| formula | symmetry | theory | photon energy at which the direct absorption coefficient reaches 10 μm⁻¹ [eV] | direct contribution to the absorption coefficient at 589 nm [per μm] | η_max of an ideal 0.5 μm thick solar cell (direct transitions only) [%] |
|---|---|---|---|---|---|
| cubic B₇ClMn₃O₁₃ | - | r2SCAN+U shifted to the HSE06 gap | 6.94 | 0.00 | 0.0 |
| sulvanite Cu3NbS4 | P-43m | r2SCAN shifted to the HSE06 gap | 3.31 | 0.00 | 2.5 |